Cs2InGaTe4 (I-42m) was studied in r²SCAN+rVV10, where its net moment equals 0.00 μB per atom.
LaIrAuGa2 (P4/nmm) was studied in r2SCAN, where its absorption of a small sphere in water (400 to 700 nm) equals 22 μm²/μm³ and its absorption of a small sphere in water (700 to 1350 nm) equals 5.2 μm²/μm³.
Within r2SCAN, tungsten incorporated on the niobium sublattice in Ta2NbN3 (P-6) (1 out of 6) is found to have a density of states within about 0.4 eV of the Fermi level of 0.165 states/eV per atom.
Sn2LaPt (Cmcm) was studied in PBEsol, where its computed band gap equals 0.00 eV.
cation-ordered rock-salt Li3NbO4(110) contacted by rutile RuO2(101) was studied in r²SCAN+rVV10 with HSE06 band edges (remark: this method failed a lab check: a barrier's change between two metals on one substrate), where its electron barrier equals 2.96 eV and its hole barrier equals 2.53 eV.
Within r²SCAN+rVV10 with HSE06 band edges, a copper antisite on the cadmium site in stannite-type Cu2CdGeTe4 is found to have a transition level above valence band (0/-1) of 0.04 eV and a transition level below conduction band (0/-1) of 0.65 eV.
NiPdO3(01-12) (R-3) (terminated by 2 O over Ni, from the bulk band edges) was studied in r²SCAN+U, where its surface electron affinity equals 4.84 eV.
red lead (Pbam) was studied in r2SCAN, where its mean phonon frequency (Pb) equals 98 cm-1 and its mean phonon frequency (O) equals 349 cm-1.
La5V2O12 (C2) was studied in r²SCAN+U, where its highest mode slope equals -0.8 cm-1/GPa, its highest mode Gruneisen parameter equals -0.14, its least Gruneisen parameter of modes from 50 cm-1 equals -0.19 and its bulk modulus equals 127 GPa.
Within r²SCAN + SOC, electron transport in GaAlS3 (Cc) is found to have a Seebeck coefficient at 600 K (doping 1e+18 per cm³) of -636 μV/K, a Seebeck coefficient at 600 K (doping 1e+19 per cm³) of -442 μV/K, a Seebeck coefficient at 600 K (doping 1e+20 per cm³) of -275 μV/K and a Seebeck coefficient at 600 K (doping 1e+21 per cm³) of -140 μV/K.
Within r2SCAN, HfPt6Al (P4/mmm) is found to have a states at the Fermi level of 0.49 per eV per atom.
A neutral vacant carbon site (site 1 of 2) in HfTa5C6 (C2/m) (relative to the pure elements, supercell of 36 atoms) was studied in SG4 (remark: doubtful: it includes the strain energy of another functional's geometry), where its defect formation energy equals 0.70 eV.
Within r2SCAN, Zn3WO6 (Pa-3) is found to have a volume of 12.1 Å³ per atom.
Within r2SCAN, AuAs2 (Pnnm) is found to have a resistivity times mean free path along worst axis of 15.2 ×10⁻¹⁶ Ω m².
Within r2SCAN, TiInBi (Ima2) is found to have a mean Bader charge (Ti) of 0.98 e, a mean Bader charge (In) of -0.32 e and a mean Bader charge (Bi) of -0.66 e.
ZrPtPd2 (P4/mmm) was studied in r2SCAN, where its density equals 12.89 g/cm³, its mean distance to the nearest neighbour equals 2.818 Å, its lattice constant a equals 3.985 Å, its lattice constant c equals 4.048 Å and its mean distance from the Zr site to its 12 nearest neighbours equals 2.833 Å.